Ti₂MoBi in No. 123; DFT-r2SCAN; average DOS within approximately ±0.4 eV of the Fermi level: 0.676 states/eV per atom
Hf₂TiN₂ in No. 12; rev-vdW-DF2; average DOS within approximately ±0.4 eV of the Fermi level: 0.441 states/eV per atom
Pd8SbP2 in C2/m; DFT-r2SCAN; average DOS within approximately ±0.4 eV of the Fermi level: 0.366 states/eV per atom
Mg₄Pt₅Al in No. 123, neutral Mg antisite on the Al site (Mg_Al), supercell of 40 atoms; BEEF-vdW; average DOS within approximately ±0.4 eV of the Fermi level: 0.249 states/eV per atom
VMn₂Al₅ in No. 139, neutral Al-site vacancy (v_Al) (next to 8 Al and 4 V), supercell of 32 atoms; DFT-r2SCAN (remark: doubtful); average DOS within approximately ±0.4 eV of the Fermi level: 0.413 states/eV per atom; spin polarisation near the Fermi level: -22.44 %; M_tot per cell: 19.9 μ_B; maximum local spin moment: 2.992 μ_B
ScCr₆Ge₆ in No. 191; DFT-r2SCAN; average DOS within approximately ±0.4 eV of the Fermi level: 0.684 states/eV per atom
La₃Pt₂NiIn₃ in No. 157, neutral Pt-site vacancy (V_Pt), supercell of 27 atoms; DFT-r2SCAN; average DOS within approximately ±0.4 eV of the Fermi level: 0.681 states/eV per atom
Au2In2SnSb in P-4m2, Bi substituting for Sb, 1 in 4; DFT-r2SCAN; average DOS within approximately ±0.4 eV of the Fermi level: 0.387 states/eV per atom
perovskite LaNiO₃ in No. 167, Ti at the Ni position (Ti_Ni), 1/8 substitution; DFT-PBEsol; average DOS within approximately ±0.4 eV of the Fermi level: 0.307 states/eV per atom; spin polarisation near the Fermi level: -2.08 %; M_tot per cell: 2.303 μ_B; maximum local spin moment: 0.430 μ_B
HfZr₂Ni₄Ge₄ in No. 71, uniaxial strain ∥ [100]: +1%; DFT-HSE06; average DOS within approximately ±0.4 eV of the Fermi level: 0.298 states/eV per atom; ΔE vs. the undeformed cell: 1.059 meV per atom; uniaxial stress (tension positive): 2.275 GPa
CrFe₂Pd₈ in No. 12; DFT-r2SCAN (remark: not the ground state); average DOS within approximately ±0.4 eV of the Fermi level: 0.823 states/eV per atom; spin polarisation near the Fermi level: -6.99 %; maximum local spin moment: 3.543 μ_B
ordered ZrIn₀.₅Al₀.₅ in No. 123; TPSS; average DOS within approximately ±0.4 eV of the Fermi level: 0.673 states/eV per atom
Sr₅Ge₃ in No. 140, La at the Sr position (La_Sr) (4-fold site), 5% La substitution; optB86b-vdW (remark: doubtful: the average over energy may be far from the value at the Fermi level itself, and can even change the other way); average DOS within approximately ±0.4 eV of the Fermi level: 0.436 states/eV per atom
Ba2MgCu3P4 in P-4m2; DFT-r2SCAN; average DOS within approximately ±0.4 eV of the Fermi level: 0.204 states/eV per atom
Ga₂BiSbS₄ in No. 3; BEEF-vdW; average DOS within approximately ±0.4 eV of the Fermi level: 0.132 states/eV per atom
CoNiV₂Sb₄ in No. 164; DFT-r2SCAN; average DOS within approximately ±0.4 eV of the Fermi level: 0.747 states/eV per atom
ZrTaV₄ in No. 216, SL with (m, n) = (1, 1); vdW-DF3-opt1; average DOS within approximately ±0.4 eV of the Fermi level: 1.467 states/eV per atom; arithmetic mean of the Voigt and Reuss shear moduli: 17.98 GPa; aggregate Young's modulus Y (VRH): 52.20 GPa; frequency of the highest optical mode at Γ in the computed cell: 314.9 cm-1; Poisson's ratio from the Hill-averaged bulk and shear moduli: 0.452; longitudinal sound speed in the polycrystalline material: 4.857 km/s
TaIr in No. 51, Cr at the Ir position (Cr_Ir) (site 1 of 2), 1/12 substitution; DFT-HSE06; average DOS within approximately ±0.4 eV of the Fermi level: 0.588 states/eV per atom
ordered Mo₀.₅W₀.₅Al₅ in No. 149; AM05; average DOS within approximately ±0.4 eV of the Fermi level: 0.190 states/eV per atom
Ag3O in P-31m; DFT-PBEsol; average DOS within approximately ±0.4 eV of the Fermi level: 0.219 states/eV per atom
V₆WSi in No. 200, neutral vanadium-site vacancy (v_V), supercell of 32 atoms; DFT-HSE06; average DOS within approximately ±0.4 eV of the Fermi level: 0.664 states/eV per atom
Ca2Co2BSi in C2/m; N12; average DOS within approximately ±0.4 eV of the Fermi level: 0.540 states/eV per atom
NbSn₃S₂Se₆ in No. 156; N12; average DOS within approximately ±0.4 eV of the Fermi level: 0.245 states/eV per atom
Cd2Ti4SiC in P2/m, 1 + 1 superlattice; DFT-r2SCAN; average DOS within approximately ±0.4 eV of the Fermi level: 0.579 states/eV per atom
Nb₅W in No. 65; DFT-r2SCAN; average DOS within approximately ±0.4 eV of the Fermi level: 1.181 states/eV per atom
B20 PtAl in P213; N12 (remark: doubtful); average DOS within approximately ±0.4 eV of the Fermi level: 0.200 states/eV per atom
VHfTaC₃ in No. 156, neutral Hf-site vacancy (v_Hf), supercell of 24 atoms; rSCAN; average DOS within approximately ±0.4 eV of the Fermi level: 0.329 states/eV per atom
Mo₁₂PtSi₃ in No. 47; DFT-PBEsol; average DOS within approximately ±0.4 eV of the Fermi level: 0.518 states/eV per atom
LuSc₃In₄ in No. 139; DFT-HSE06; average DOS within approximately ±0.4 eV of the Fermi level: 0.622 states/eV per atom; arithmetic mean of the Voigt and Reuss shear moduli: 41.47 GPa; aggregate Young's modulus Y (VRH): 103.9 GPa; frequency of the highest optical mode at Γ in the computed cell: 237.2 cm-1; energy relative to the composition-weighted average of ScIn and LuIn in their P4/mmm forms: 10.57 meV per atom; Poisson's ratio from the Hill-averaged bulk and shear moduli: 0.253
La₃Te₄ in No. 220, uniaxial ε_[110] = +2%, ε⊥ = 0; DFT-PBEsol; average DOS within approximately ±0.4 eV of the Fermi level: 0.757 states/eV per atom; ΔE vs. the undeformed cell: 3.591 meV per atom; uniaxial stress (tension positive): 1.755 GPa
Fe₅Pt₄Ni₄ in No. 87, pressurized to 2 GPa; BEEF-vdW; average DOS within approximately ±0.4 eV of the Fermi level: 1.003 states/eV per atom; spin polarisation near the Fermi level: -49.21 %; maximum local spin moment: 2.808 μ_B
Ni₃Cu₂Al in No. 147, neutral Ni antisite on the Al site (Ni_Al), supercell of 36 atoms; DFT-HSE06; average DOS within approximately ±0.4 eV of the Fermi level: 0.273 states/eV per atom; spin polarisation near the Fermi level: -30.69 %; M_tot per cell: 8.238 μ_B; maximum local spin moment: 1.094 μ_B